Computed values

monoclinic Bi2CoNi2S2(001) (C2/m, No. 12) was studied in DFT (r2SCAN) (remark: on (001), next to Co), where its dissociative adsorption barrier of gas-phase H2 (r2SCAN) equals 1.35 eV and its ETS for H2 dissociation in r2SCAN equals 1.35 eV.

tetragonal As3GeInZn(110) (I-42d, No. 122) was studied in DFT (r2SCAN) (remark: on (110), next to As and Ge), where its dissociative adsorption barrier of gas-phase H2 (r2SCAN) equals 0.545 eV, its energy barrier for H2 dissociation from the molecularly adsorbed state (r²SCAN) equals 0.60 eV, its ETS for H2 dissociation in r2SCAN equals 0.55 eV and its dissociative chemisorption energy of H2 with fragments on neighbouring sites at the r²SCAN level equals -0.21 eV.